DFT results

At the r2SCAN level, monoclinic Li3Mg2NpO6 (C2/m) shows a separation of the two highest valence bands in the VBM spin channel of 0.50 eV and an absolute VBM↑–VBM↓ separation of 1.89 eV.
According to r2SCAN+U, trigonal InCrTeO6 (P-31c) has a separation of the two highest valence bands in the VBM spin channel of 0.01 eV.